Calculated properties

compound  space group  system  functional  result
neptunocene (C16H16Np)  -  -  r2SCAN+rVV10 shifted to the HSE06 gap  refractive index at long wavelengths 1.91; electronic permittivity 3.64; refractive index at 589 nm 1.97; birefringence at long wavelengths 0.067; birefringence at 589 nm 0.066; onset of direct absorption at 1 per μm 3.56 eV
Cu2AgAl3S6  C2  -  r2SCAN meta-GGA  hole mass (harmonic mean over directions) 0.729 m_e; highest zone-centre vibration of the computed cell 453.3 cm⁻¹; energy of mixing from CuAlS2 and AgAlS2 in the P-4m2 structure 13.21 meV/atom
tetragonal HgPb3  P4/mmm  -  r2SCAN+rVV10  bulk modulus 49 GPa
Na2CaGeCl6  R3  -0.75% biaxial strain in the (0001) plane  PET-OMAD-S (machine-learned potential)  volume 25.2 Å³ per atom
In3Ga7  C2/m  -  r2SCAN meta-GGA  nearest neighbours (Ga–Ga) 2.55 Å; nearest neighbours (In–Ga) 2.84 Å
monoclinic RbBiP4O12  C2/c  -  r2SCAN meta-GGA  mean Bader basin volume (Rb) 26.1 Å³; mean Bader basin volume (Bi) 16.3 Å³; mean Bader basin volume (P) 2.9 Å³; mean Bader basin volume (O) 16.0 Å³
rhombohedral calcium zirconium trioxide (CaZrO3)  R3c  p-type transport  r2SCAN + SOC  Seebeck coefficient at 300 K (doping 1e+18 per cm³) 801 μV/K; Seebeck coefficient at 300 K (doping 1e+19 per cm³) 602 μV/K; Seebeck coefficient at 300 K (doping 1e+20 per cm³) 405 μV/K; Seebeck coefficient at 300 K (doping 1e+21 per cm³) 213 μV/K
tetragonal TiPt5P  P4/mmm  S at the P position, 1 in every 4 substituted  r2SCAN meta-GGA  substitution energy 2.01 eV